Simulation summary

Compound & Symmetry & Case & Theory & Remark & Result & observed \\
\hline
a-Ge0.36As0.25Te0.39 & - & - & r²SCAN+rVV10 & a learned potential made the glass & density ρ 5.265 g/cm^3; Young's modulus of elasticity 28.296 GPa; average number of nearest neighbors per atom 3.020; average distance between bonded atoms 2.606 Å; ΔE_form 0.075 eV atom⁻¹ & - \\
Sc3TiMnP5 & R3m & - & r²SCAN+rVV10 & - & density ρ 3.80 g/cm^3; formation energy with respect to competing phases 88 meV/atom; cohesive energy of the solid 5.20 eV atom⁻¹; electronic density of states at the Fermi level N(EF) 0.29 per eV per atom & - \\
Mo8Ru56O & P3m1 & no spin & r2SCAN & - & density ρ 12.03 g/cm^3; cohesive energy of the solid 6.18 eV atom⁻¹; electronic density of states at the Fermi level N(EF) 0.682 per eV per atom & - \\
farringtonite-type cobalt phosphate & P2_1/c & - & r²SCAN+U+rVV10 & - & density ρ 3.86 g/cm^3; formation energy with respect to competing phases 6 meV/atom & density 3.8 g/cm³ (monoclinic) \\
thulium oxide & R-3c & - & r2SCAN & - & density ρ 9.37 g/cm^3; formation energy with respect to competing phases 49 meV/atom & Tm2O3 (Ia-3): density 8.9 g/cm³ \\
Mn7F16 & P-1 & - & r²SCAN+U & - & density ρ 3.73 g/cm^3; formation energy with respect to competing phases 25 meV/atom & - \\
Pr2Cu2Sn3 & Cmcm & - & r2SCAN & - & density ρ 7.70 g/cm^3; formation energy with respect to competing phases 19 meV/atom; electronic density of states at the Fermi level N(EF) 0.21 per eV per atom & - \\
Ac2O3 & Pnma & - & r2SCAN & - & density ρ 9.38 g/cm^3; formation energy with respect to competing phases 80 meV/atom; cohesive energy of the solid 6.62 eV atom⁻¹ & Ac2O3 (P-3m1): density 9.19 g/cm³ (printed as specific gravity) \\
CoCuGa3 & P3m1 & - & r2SCAN & - & density ρ 7.89 g/cm^3; formation energy with respect to competing phases -20 meV/atom; cohesive energy of the solid 3.61 eV atom⁻¹; electronic density of states at the Fermi level N(EF) 0.25 per eV per atom & - \\
platinum ditelluride & P-3m1 & - & rev-vdW-DF2 & - & density ρ 9.93 g/cm^3; formation energy with respect to competing phases -72 meV/atom; electronic density of states at the Fermi level N(EF) 0.46 per eV per atom & density 10.16 g/cm³ (moncheite) \\
V2NiCu & P2/m & - & r2SCAN & - & density ρ 7.69 g/cm^3; formation energy with respect to competing phases 51 meV/atom; cohesive energy of the solid 4.56 eV atom⁻¹; electronic density of states at the Fermi level N(EF) 0.73 per eV per atom & - \\
Ta5Nb2Co6 & R-3m & - & r2SCAN & - & density ρ 12.9 g/cm^3 & - \\
Ba2ZnSbS5 & Cmc2_1 & - & r²SCAN+rVV10 & - & density ρ 4.53 g/cm^3 & - \\
Pd2Pb & P63/mmc & - & r2SCAN & - & density ρ 12.90 g/cm^3; average nearest-neighbor distance 2.752 Å; lattice constant a 4.659 Å; unit-cell edge length c 5.751 Å; average distance from the Pb site to its 11 nearest neighbors 2.920 Å & - \\
a-Ge0.54Ti0.46O2 & - & - & r²SCAN+rVV10 & a learned potential made the glass & density ρ 3.833 g/cm^3; Young's modulus of elasticity 71.441 GPa; mean cationic coordination number ⟨CN⟩ 4.645; average distance between bonded atoms 1.829 Å; ΔE_form -2.416 eV atom⁻¹ & - \\
CdI & P-3m1 & - & rev-vdW-DF2 & - & density ρ 5.28 g/cm^3; formation energy with respect to competing phases 33 meV/atom & - \\
tantalum oxyphosphate & P4/n & - & r2SCAN & - & density ρ 5.84 g/cm^3; formation energy with respect to competing phases 20 meV/atom; cohesive energy of the solid 6.44 eV atom⁻¹ & - \\
amorphous Co40Fe40Y20 & - & - & r2SCAN & a learned potential made the glass & density ρ 6.91 g/cm^3 & - \\
CsDy(C2O4)(SO4)·H2O & P2_1/c & - & r2SCAN & - & density ρ 3.86 g/cm^3; formation energy with respect to competing phases 14 meV/atom & - \\